Simulation summary

1. Cr1 Cu2 O8 Sr2 Y1 [P4/mmm]: r2SCAN+U modulus of the chromium nuclear quadrupole coupling e²Qq/h 13.6 MHz, maximum chromium nuclear quadrupole resonance (NQR) frequency 6.80 MHz
2. Sc2ZrCu4Si4 [Immm]: r2SCAN modulus of the zirconium nuclear quadrupole coupling e²Qq/h 15.8 MHz, maximum zirconium nuclear quadrupole resonance (NQR) frequency 4.74 MHz, EFG tensor eigenvalue Vzz for Cu -2.04 ×10²¹ V/m², EFG asymmetry parameter η at the Cu site 0.06, modulus of the copper nuclear quadrupole coupling e²Qq/h 10.9 MHz, maximum copper nuclear quadrupole resonance (NQR) frequency 5.43 MHz
3. Cs2 S4 Si1 Zn1 [Fddd]: r2SCAN+rVV10 modulus of the sulfur nuclear quadrupole coupling e²Qq/h 15.3 MHz, maximum sulfur nuclear quadrupole resonance (NQR) frequency 8.51 MHz
4. copper niobium oxide CuNbO3 [Pnma]: r2SCAN modulus of the niobium nuclear quadrupole coupling e²Qq/h 24.5 MHz, maximum niobium nuclear quadrupole resonance (NQR) frequency 3.96 MHz
5. Cu1 La2 S6 Sb1 [P21/c]: r2SCAN modulus of the copper nuclear quadrupole coupling e²Qq/h 9.64 MHz, maximum copper nuclear quadrupole resonance (NQR) frequency 5.12 MHz, EFG tensor eigenvalue Vzz for Sb 6.46 ×10²¹ V/m², EFG asymmetry parameter η at the Sb site 0.20, modulus of the antimony nuclear quadrupole coupling e²Qq/h 84.9 MHz, maximum antimony nuclear quadrupole resonance (NQR) frequency 25.3 MHz
6. rubidium lithium plutonium telluride RbLiPuTe3 [Cmcm]: r2SCAN+rVV10 modulus of the lithium nuclear quadrupole coupling e²Qq/h 0.041 MHz, maximum lithium nuclear quadrupole resonance (NQR) frequency 0.022 MHz
7. TaPd9Zn2 [P4/mmm]: r2SCAN modulus of the zinc nuclear quadrupole coupling e²Qq/h 1.54 MHz, maximum zinc nuclear quadrupole resonance (NQR) frequency 0.461 MHz
8. strontium platinum hafnium oxide Sr2PtHfO6 [P21/c]: r2SCAN modulus of the hafnium nuclear quadrupole coupling e²Qq/h 104 MHz, maximum hafnium nuclear quadrupole resonance (NQR) frequency 21.3 MHz
9. Ti2V3Mn intermetallic [R-3m]: r2SCAN modulus of the vanadium nuclear quadrupole coupling e²Qq/h 2.35 MHz, maximum vanadium nuclear quadrupole resonance (NQR) frequency 0.503 MHz, EFG tensor eigenvalue Vzz for Mn 3.84 ×10²¹ V/m², EFG asymmetry parameter η at the Mn site 0.00, modulus of the manganese nuclear quadrupole coupling e²Qq/h 30.6 MHz, maximum manganese nuclear quadrupole resonance (NQR) frequency 9.19 MHz
10. Cu2ZnIn intermetallic [P4/mmm]: r2SCAN modulus of the zinc nuclear quadrupole coupling e²Qq/h 7.07 MHz, maximum zinc nuclear quadrupole resonance (NQR) frequency 2.12 MHz, EFG tensor eigenvalue Vzz for In -4.21 ×10²¹ V/m², EFG asymmetry parameter η at the In site 0.01, modulus of the indium nuclear quadrupole coupling e²Qq/h 78.5 MHz, maximum indium nuclear quadrupole resonance (NQR) frequency 13.1 MHz
11. BaSrMgAg intermetallic [Amm2]: r2SCAN modulus of the strontium nuclear quadrupole coupling e²Qq/h 18.1 MHz, maximum strontium nuclear quadrupole resonance (NQR) frequency 2.92 MHz, EFG tensor eigenvalue Vzz for Mg -0.81 ×10²¹ V/m², EFG asymmetry parameter η at the Mg site 0.56, modulus of the magnesium nuclear quadrupole coupling e²Qq/h 3.91 MHz, maximum magnesium nuclear quadrupole resonance (NQR) frequency 1.11 MHz
12. copper magnesium indium sulfide CuMgIn4S8 [R3m]: r2SCAN modulus of the magnesium nuclear quadrupole coupling e²Qq/h 0.544 MHz, maximum magnesium nuclear quadrupole resonance (NQR) frequency 0.163 MHz
13. CsBaNpBr6 [P-31c]: r2SCAN+U modulus of the barium nuclear quadrupole coupling e²Qq/h 25.4 MHz, maximum barium nuclear quadrupole resonance (NQR) frequency 12.7 MHz, EFG tensor eigenvalue Vzz for Br 6.30 ×10²¹ V/m², EFG asymmetry parameter η at the Br site 0.78, modulus of the bromine nuclear quadrupole coupling e²Qq/h 47.0 MHz, maximum bromine nuclear quadrupole resonance (NQR) frequency 25.8 MHz
14. sodium nickel fluoride NaNiF4 [P21/c]: r2SCAN+U modulus of the nickel nuclear quadrupole coupling e²Qq/h 21.5 MHz, maximum nickel nuclear quadrupole resonance (NQR) frequency 10.8 MHz
15. cesium molybdenum bromide CsMoBr6 [C2/c]: r2SCAN+U+rVV10 modulus of the molybdenum nuclear quadrupole coupling e²Qq/h 6.03 MHz, maximum molybdenum nuclear quadrupole resonance (NQR) frequency 1.71 MHz
16. Bi2 F6 O2 [Cmce]: r2SCAN+rVV10 modulus of the oxygen nuclear quadrupole coupling e²Qq/h 8.73 MHz, maximum oxygen nuclear quadrupole resonance (NQR) frequency 2.61 MHz
17. yttrium silver oxide YAgO2 [P63/mmc]: r2SCAN modulus of the oxygen nuclear quadrupole coupling e²Qq/h 3.83 MHz, maximum oxygen nuclear quadrupole resonance (NQR) frequency 1.15 MHz
18. B1 P1 Pt6 Sr2 [R-3m]: r2SCAN modulus of the boron nuclear quadrupole coupling e²Qq/h 0.194 MHz, maximum boron nuclear quadrupole resonance (NQR) frequency 0.097 MHz, EFG tensor eigenvalue Vzz for P -2.78 ×10²¹ V/m², EFG asymmetry parameter η at the P site 0.00
19. La3InGa2 [P4/mmm]: r2SCAN modulus of the gallium nuclear quadrupole coupling e²Qq/h 0.811 MHz, maximum gallium nuclear quadrupole resonance (NQR) frequency 0.405 MHz
20. Al1 H2 K1 Mg3 O12 Si3 [P1]: r2SCAN modulus of the aluminum nuclear quadrupole coupling e²Qq/h 2.17 MHz, maximum aluminum nuclear quadrupole resonance (NQR) frequency 0.650 MHz
21. MgIrPdZn intermetallic [Pmmm]: r2SCAN modulus of the palladium nuclear quadrupole coupling e²Qq/h 73.0 MHz, maximum palladium nuclear quadrupole resonance (NQR) frequency 20.7 MHz, EFG tensor eigenvalue Vzz for Zn -3.90 ×10²¹ V/m², EFG asymmetry parameter η at the Zn site 0.83, modulus of the zinc nuclear quadrupole coupling e²Qq/h 11.5 MHz, maximum zinc nuclear quadrupole resonance (NQR) frequency 3.13 MHz
22. C7H5Cl5OTi [P-1]: r2SCAN+rVV10 modulus of the oxygen nuclear quadrupole coupling e²Qq/h 8.24 MHz, maximum oxygen nuclear quadrupole resonance (NQR) frequency 2.38 MHz
23. Sc5Mg2NiPd2 intermetallic [P4/mbm]: r2SCAN modulus of the palladium nuclear quadrupole coupling e²Qq/h 105 MHz, maximum palladium nuclear quadrupole resonance (NQR) frequency 28.2 MHz
24. uranium bismuth antimonide UBiSb [P4/nmm]: r2SCAN+rVV10 modulus of the antimony nuclear quadrupole coupling e²Qq/h 153 MHz, maximum antimony nuclear quadrupole resonance (NQR) frequency 42.7 MHz
25. MnCoZn4 [C2/m]: r2SCAN modulus of the cobalt nuclear quadrupole coupling e²Qq/h 16.3 MHz, maximum cobalt nuclear quadrupole resonance (NQR) frequency 3.42 MHz
26. Ba1 Ca1 O8 Se2 [R-3]: r2SCAN modulus of the calcium nuclear quadrupole coupling e²Qq/h 0.827 MHz, maximum calcium nuclear quadrupole resonance (NQR) frequency 0.177 MHz, EFG tensor eigenvalue Vzz for Se -0.88 ×10²¹ V/m², EFG asymmetry parameter η at the Se site 0.00
27. Fe4 Ge1 Mn2 Si1 [R-3m]: r2SCAN modulus of the germanium nuclear quadrupole coupling e²Qq/h 5.09 MHz, maximum germanium nuclear quadrupole resonance (NQR) frequency 0.776 MHz, EFG tensor eigenvalue Vzz for Si 0.81 ×10²¹ V/m², EFG asymmetry parameter η at the Si site 0.07
28. Ca2Pt2Cu intermetallic [C2/c]: r2SCAN modulus of the copper nuclear quadrupole coupling e²Qq/h 23.1 MHz, maximum copper nuclear quadrupole resonance (NQR) frequency 12.0 MHz
29. Hf2IrGa2 [P4/mnc]: r2SCAN modulus of the gallium nuclear quadrupole coupling e²Qq/h 7.40 MHz, maximum gallium nuclear quadrupole resonance (NQR) frequency 3.93 MHz
30. TiNiZn [P-62m]: r2SCAN modulus of the zinc nuclear quadrupole coupling e²Qq/h 9.02 MHz, maximum zinc nuclear quadrupole resonance (NQR) frequency 2.69 MHz
31. SrGdFe4C4 [P4/mmm]: r2SCAN modulus of the gadolinium nuclear quadrupole coupling e²Qq/h 488 MHz, maximum gadolinium nuclear quadrupole resonance (NQR) frequency 244 MHz, EFG tensor eigenvalue Vzz for Fe 4.99 ×10²¹ V/m², EFG asymmetry parameter η at the Fe site 0.09
32. B2 Ba1 H14 N2 [Pnc2]: r2SCAN+rVV10 modulus of the boron nuclear quadrupole coupling e²Qq/h 0.189 MHz, maximum boron nuclear quadrupole resonance (NQR) frequency 0.109 MHz, EFG tensor eigenvalue Vzz for N -7.18 ×10²¹ V/m², EFG asymmetry parameter η at the N site 0.07, modulus of the nitrogen nuclear quadrupole coupling e²Qq/h 3.55 MHz, maximum nitrogen nuclear quadrupole resonance (NQR) frequency 2.72 MHz